DFT results

Cs2Li2Cd2TeSe3 (space group C2) / PET-OMat-S (machine-learned potential) / unit cell volume (20 atoms): 623.5 Å³
CaIrY3 (space group P21/m) / DFT-r2SCAN / unit cell volume: 305.3 Å³ / number of formula units Z: 2
BiGaTe (space group Pnma) / r2SCAN+rVV10 / unit cell volume: 374.6 Å³ / number of atoms in the cell: 12 / volume per atom: 31.22 Å³
CCrV (space group P3m1) / HSE12 / unit cell volume (Z = 1): 29.37 Å³ / volume per atom: 9.790 Å³
Al2In2P3Sb (space group Pmm2) / PET-OMat-S+D3(BJ) (machine-learned potential) / unit cell volume: 198.1 Å³ / number of formula units Z: 1
Co2Cr2Fe3 (space group Cm) / DFT-r2SCAN (remark: doubtful: it relaxed to a cell whose proportions differ from the given one's by over 8%) / unit cell volume (14 atoms): 158.7 Å³
AgInO (space group P4/mmm) / DFT (LDA) / unit cell volume (3 atoms): 49.13 Å³ / volume per atom: 16.38 Å³
MoW2O9 (space group Cmmm) / DFT-PBE / unit cell volume: 366.4 Å³ / number of atoms in the cell: 24 / volume per atom: 15.27 Å³
BaNi3 (space group R-3m) / DFT-r2SCAN / unit cell volume (hexagonal axes, 12 atoms): 230.3 Å³
niobium nitride (NbN) (space group R3m) / DFT-HSE06 / unit cell volume (hexagonal axes): 127.1 Å³ / number of formula units Z: 6
iron(II) fluoride (FeF2) (space group P-31m) / r2SCAN+U+rVV10 / unit cell volume (Z = 3): 106.9 Å³ / volume per atom: 11.88 Å³
Ca2Ga3Ge (space group Cm) / DFT-r2SCAN / unit cell volume (Z = 2): 254.4 Å³
BiAlO3 (space group P63/mmc) / DFT-PBE / unit cell volume: 131.7 Å³ / number of atoms in the cell: 10
HgSe4TeZn4 (space group Imm2) / DFT-r2SCAN / unit cell volume (20 atoms): 502.6 Å³
IrSBr (space group C2/m) / r2SCAN+rVV10 / unit cell volume: 255.6 Å³ / number of atoms in the cell: 12
C6GePb8Sn (space group F-43m) / DFT-PBE / unit cell volume: 1495 Å³ / number of atoms in the cell: 64
Na2VNbO6 (space group Fm-3m) / rSCAN / unit cell volume (40 atoms): 455.5 Å³ / volume per atom: 11.39 Å³
In2Sc3GaN6 (space group Pm) / DFT-PBEsol / unit cell volume: 136.8 Å³ / number of formula units Z: 1
LiSrB3S6 (space group Cc) / PET-OMAD-S (machine-learned potential) / unit cell volume (44 atoms): 897.6 Å³
Cd6S3Se2Te (space group R3m) / DFT-PBEsol / unit cell volume (hexagonal axes): 988.4 Å³ / number of formula units Z: 3
AlB6Fe6Ga2 (space group C2/m) / MACE-MPA-0 (machine-learned potential) / unit cell volume (30 atoms): 266.0 Å³ / volume per atom: 8.866 Å³
B2 cobalt monosilicide / DFT-r2SCAN / unit cell volume: 21.31 Å³ / number of atoms in the cell: 2
GaBi (space group R-3m) / MACE-MPA-0 (machine-learned potential) / unit cell volume (hexagonal axes): 163.6 Å³ / number of atoms in the cell: 6
Li2CdSnSe4 (space group I-42m) / DFT (LDA) / unit cell volume (Z = 2): 396.0 Å³